Compound  Space group  Functional  Result
Fe2Ta2O7  C2/m  r2SCAN+U shifted to the HSE06 gap  refractive index along the a axis at 589 nm 1.99; refractive index n for 589 nm light polarised normal to (001) 2.03; refractive index for 589 nm light polarised parallel to the b-axis 2.04
PbCdZnF6  P-31c  r2SCAN shifted to the HSE06 gap  real part of the refractive index at 589 nm with the electric field perpendicular to c 1.65; index of refraction for c-polarized light (589 nm) 1.64
BiCa<sub>2</sub>K<sub>2</sub>Sb  P4mm, no. 99  r2SCAN+rVV10 shifted to the HSE06 gap  real part of the refractive index at 589 nm with the electric field perpendicular to c 3.20; index of refraction for c-polarized light (589 nm) 3.30